DFT results

FrAg3S2 in P-3m1 by GGA-PBEsol -> cell volume V (Z = 1) 185.6 Å³
CoGa2 in P4/mmm by GGA-PBE -> conventional cell volume (3 atoms) 44.03 Å³, volume per atom 14.68 Å³